Computed values

isotropic Eliashberg theory in r2SCAN gives N₅ScTi₄ (space group R-3m, No. 166) (spin-orbit: if heavy) an isotropic Migdal–Eliashberg critical temperature of 8.5 K. isotropic Eliashberg theory in PBEsol gives Li₂Nb₅Pd (space group P4/nmm, No. 129) an isotropic Migdal–Eliashberg critical temperature of 7.4 K.